{"formula": "NiNdSi2", "sg": "No. 63", "xc": "DFT-r2SCAN", "cell volume (16 atoms) [Å³]": 274.7}
{"formula": "Be3WMo2N6", "sg": "Cm", "xc": "DFT-r2SCAN", "cell volume (24 atoms) [Å³]": 218.6}
{"formula": "AlTiSm2O6", "sg": "No. 123", "xc": "MACE-MPA-0 (machine-learned potential)", "cell volume (10 atoms) [Å³]": 112.7, "volume per atom [Å³]": 11.27}
{"formula": "Tl2SnS3", "sg": "C2/m", "xc": "OFR2", "cell volume [Å³]": 650.6, "number of formula units Z": 4}
{"formula": "delta-CuTi", "xc": "DFT-PBEsol", "cell volume [Å³]": 27.27, "number of atoms in the cell": 2}
{"formula": "ScCu5S4", "sg": "No. 10", "xc": "DFT-r2SCAN", "cell volume (Z = 1) [Å³]": 160.1}
{"formula": "Zn10Nb4Sr3", "sg": "No. 187", "xc": "r2SCAN+rVV10", "cell volume (Z = 1) [Å³]": 363.0}
{"formula": "MoRuCoSi3", "sg": "Pmm2", "xc": "PET-OMat-S (machine-learned potential)", "cell volume (6 atoms) [Å³]": 88.56}